non-crystalline 20.4Ga2O3–20.4In2O3–40.8SnO2–18.3ZnO (mol%) was studied in r2SCAN+rVV10 (remark: a learned potential made the glass), where its harmonic c_V at 500 K equals 0.475 J g⁻¹ K⁻¹ and its harmonic c_V at 600 K equals 0.490 J g⁻¹ K⁻¹.
CoCu [P3m1] was studied in r2SCAN, where its theoretical band gap equals 0.00 eV.
Within r2SCAN, Au10Zn2Bi [Fmmm] is found to have an Au 5d PDOS per atom integrated over occupied states of 9.8, a normalized first moment of the occupied Au 5d projected density of states about E_F of -4.32 eV, a Zn 3d PDOS per atom integrated over occupied states of 10, a normalized first moment of the occupied Zn 3d projected density of states about E_F of -7.73 eV, a Bi 6s PDOS per atom integrated over occupied states of 2.0 and a normalized first moment of the occupied Bi 6s projected density of states about E_F of -11.13 eV.
GdVO4 (100) with a MgAg (110) overlayer was studied in r2SCAN+rVV10 with HSE06 band edges (remark: this method failed a lab check: a barrier's change between two metals on one substrate; 4f levels left out), where its n-type Schottky barrier height equals 0.40 eV and its p-type Schottky barrier height equals 4.06 eV.
Ca4Cu4Sb3As [I4mm] was studied in SevenNet-l3i5 (machine-learned potential), where its average volume per atom equals 22.6 Å³/atom.
Within PBEsol, Pd2Cu2Sn [I4mm] is found to have a formation energy of -0.19 eV per atom.
TaSn2Pt2Te10 [C2/m] was studied in r2SCAN+D3(BJ), where its average volume per atom equals 28.2 Å³/atom.
HfTaMo2 [P4/mmm] was studied in r2SCAN, where its formation energy equals -0.07 eV per atom.